Simulation summary

Cs2FeSe2O6 in R-3m by DFT-r2SCAN (remark: without LO-TO splitting) → maximum zone-center phonon frequency (no LO-TO splitting) 772 cm-1
NiCaSi2 in R-3m by PET-OMat-S (machine-learned potential) (remark: without LO-TO splitting) → maximum zone-center phonon frequency (no LO-TO splitting) 327 cm-1
RhLuO3 in Pnma by DFT-r2SCAN (remark: without LO-TO splitting) → maximum zone-center phonon frequency (no LO-TO splitting) 617 cm-1
ZrBaSi2O7 in P21/c by DFT-r2SCAN (remark: without LO-TO splitting) → maximum zone-center phonon frequency (no LO-TO splitting) 1094 cm-1